r²SCAN gives AlZn2AuTe4 (space group I-42m, #121) a conventional cell volume of 468.6 Å³, a number of atoms in the cell of 16 and a volume per atom of 29.28 Å³.

r2SCAN+rVV10 predicts that Mg2Sc6N (space group Fm-3m) has a conventional cell volume of 758.5 Å³ and a number of atoms in the cell of 36.